D022 NbAl3 (I4/mmm) was studied in r²SCAN+SOC (remark: The undoped crystal's own electrons and holes change the coefficient by 10 μV/K or more up to 10²¹ per cm³ at 300 K, up to 10²¹ at 600 K and up to 10²¹ at 900 K, and the second set's often at heavier doping and lower temperature too. Those values hang on the overlap, and on giving electrons and holes the same relaxation time. HSE06 gives these bands no gap), where its a-axis electrical conductivity per relaxation time σ/τ of the undoped material at 300 K equals 44 ×10¹⁸ per Ω m s, its a-axis electrical conductivity per relaxation time σ/τ of the undoped material at 600 K equals 46 ×10¹⁸ per Ω m s, its a-axis electrical conductivity per relaxation time σ/τ of the undoped material at 900 K equals 48 ×10¹⁸ per Ω m s, its intrinsic electrical conductivity in the c direction divided by the relaxation time at 300 K equals 53 ×10¹⁸ per Ω m s, its intrinsic electrical conductivity in the c direction divided by the relaxation time at 600 K equals 62 ×10¹⁸ per Ω m s and its intrinsic electrical conductivity in the c direction divided by the relaxation time at 900 K equals 71 ×10¹⁸ per Ω m s.
TlCuS (P4/nmm) (on the lattice of TlCuSe) was studied in rVV10 (remark: without LO-TO splitting), where its highest-frequency Γ mode without LO–TO splitting equals 223 cm-1.